With HSE06, we obtain for Zn<sub>2</sub>SiSe<sub>4</sub> (I-42m, No. 121) a total spin moment of 0.00 μB per formula unit.
Calculations on Ba<sub>8</sub>SrPd<sub>4</sub> (C2/m, No. 12) with r2SCAN yield a total spin moment of 0.51 μB per formula unit.
Calculations on Cs<sub>2</sub>LiCuTe<sub>2</sub> (Pccm, No. 49) with HSE06+D3 yield a total spin moment of 0.00 μB per formula unit.
Calculations on K3AuSn4 (Pmmn) with r2SCAN+rVV10 yield a total spin moment of 0.00 μB per formula unit.
Calculations on LuO(NO<sub>3</sub>) (I-4, No. 82) with r2SCANh yield a total spin moment of 0.00 μB per formula unit.
With r2SCAN, we obtain for W<sub>2</sub>Be (I4/mcm, No. 140) a total spin moment of 0.00 μB per formula unit.
With PW91, we obtain for Co3Fe (Pm-3m) a total spin moment of 7.38 μB per formula unit.
Calculations on CaPdBi<sub>2</sub> (P4/nmm, No. 129) with r2SCAN yield a total spin moment of 0.00 μB per formula unit.